First-principles data

We ran HSE06 + SOC on monoclinic BiLa$_{2}$O$_{5}$ (space group P2$_{1}$/c) and found that its 300 K conductivity-to-relaxation-time ratio (undoped) is 0.71 ×10¹⁸ per Ω m s, its 600 K conductivity-to-relaxation-time ratio (undoped) is 4.5 ×10¹⁸ per Ω m s and its 900 K conductivity-to-relaxation-time ratio (undoped) is 9.3 ×10¹⁸ per Ω m s.

We ran r2SCAN on rhombohedral B$_{2}$BaNaO$_{6}$Y (space group R-3) and found that its DOS effective mass m$_{d}$* of the conduction band is 0.53 m₀, its conduction band effective density of states N$_{c}$ at 300 K is 9.7e+18 per cm³, its ΔE to next CB is 1.00 eV, its valence-band hole effective mass is 2.5 m₀, its hole DOS mass m$_{dh}$ is 3.1 m₀ and its valence band effective density of states N$_{v}$ at 300 K is 1.4e+20 per cm³.

We ran r²SCAN+U on V6O7F5 (space group P1) and found that its average volume per atom is 11 Å3/atom.

When triclinic iron(II) ultraphosphate (space group P-1) is calculated with HSE06, the electronic part of the relative permittivity (ε$_{el}$) is 2.51, the refractive index n is 1.58, the double refraction is 0.013, the R (below E$_{g}$) is 0.051 and the optical polarizability is 16.3 Å³ per formula unit.

When tetragonal InZn$_{3}$ (space group I4/mmm) (using the Pd$_{3}$In cell parameters) is calculated with r2SCAN, the lowest zone-center optical phonon frequency (negative if imaginary) is 50.58 1/cm.

When the (010) surface plane of orthorhombic Mo$_{3}$Nb$_{2}$W (space group Cmmm) (6.7-Å-thick slab) is calculated with PBEsol, the vacuum work function is 4.8 eV.

When triclinic Hf$_{7}$O$_{16}$Ti (space group P1) is calculated with r2SCAN (remark: signs depend on the cell's orientation), the piezoelectric coefficient e31 is 0.25 C/m², the piezoelectric coefficient e32 is -0.05 C/m², the piezoelectric coefficient e33 is 0.07 C/m², the piezoelectric coefficient e34 is 0.77 C/m², the piezoelectric coefficient e35 is -0.22 C/m² and the piezoelectric coefficient e36 is -0.09 C/m².

When trigonal C$_{2}$In$_{2}$Nb$_{3}$Sc (space group P3m1) is calculated with r2SCAN, the bulk modulus is 147 GPa.

When orthorhombic In$_{2}$MoO$_{8}$Sb (space group Cmmm) (for T = 600 K) is calculated with r²SCAN+U, the lattice thermal conductivity along the a axis within a single 100 nm grain is 8.1 W/mK, the lattice thermal conductivity κ$_{L}$ of an individual 100 nm crystallite along the b axis is 5.1 W/mK and the lattice thermal conductivity along the c axis within a single 100 nm grain is 11 W/mK.

When the (211) surface plane of cubic Ag$_{16}$Ca$_{6}$N (space group Im-3m) (top layer a half-occupied layer of Ca$_{2}$Ag$_{2}$, then 2 Ag) is calculated with r2SCAN, the surface formation energy is 0.9 J m-2.

We ran r²SCAN+rVV10 on tetragonal AlKS$_{4}$Si (space group I-4) and found that its r.m.s. amplitude of thermal vibration of K along the c-axis at T = 298 K is 0.200 Å, its rms displacement of K perpendicular to c at 298 K is 0.147 Å, its r.m.s. amplitude of thermal vibration of Al along the c-axis at T = 298 K is 0.129 Å, its rms displacement of Al perpendicular to c at 298 K is 0.111 Å, its r.m.s. amplitude of thermal vibration of Si along the c-axis at T = 298 K is 0.128 Å and its rms displacement of Si perpendicular to c at 298 K is 0.114 Å.

When amorphous Y$_{0.39}$Hf$_{0.31}$Al$_{0.3}$O$_{1.655}$ is calculated with r²SCAN+rVV10 (remark: a learned potential made the glass), the mass density is 6.16 g/cc.